{"formula": "Sr2NiRhO6", "sg": "Fm-3m, No. 225", "xc": "r²SCAN", "cell volume V (Z = 4) [Å³]": 475.2, "volume per atom [Å³]": 11.88}
{"formula": "SrAu4Sb4", "sg": "I4/m, No. 87", "xc": "GGA-PBEsol", "remark": "doubtful: the cell's symmetry or starting geometry may have kept it from a lower structure", "cell volume V (Z = 2) [Å³]": 485.2, "volume per atom [Å³]": 26.95}